Calculated properties

We ran r²SCAN+rVV10 on KGe2Te4 (Cm, monoclinic) and found that its volume per atom is 35.7 Å3/atom.
We ran HSE on BaSr2Ti3O9 (P4/mmm) and found that its volume per atom is 12.1 Å3/atom.
When Sr2Ag (Pnnm, orthorhombic) is calculated with PET-OMat-S (machine-learned potential), the volume per atom is 43.9 Å3/atom.
When CaY3 (P-6m2) is calculated with r²SCAN, the volume per atom is 35.4 Å3/atom.
When CaIn2Sb2 (R-3m) is calculated with r²SCAN+rVV10, the volume per atom is 31.8 Å3/atom.
When Mg3PtAl3Ge2 (P-62m, hexagonal) is calculated with PET-OMAD-S (machine-learned potential), the volume per atom is 17.4 Å3/atom.
When Mg5Ag3 (Cmmm, orthorhombic) is calculated with r²SCAN, the volume per atom is 18.7 Å3/atom.
When LuSc3N4 (P-43m) is calculated with r²SCAN, the volume per atom is 15.1 Å3/atom.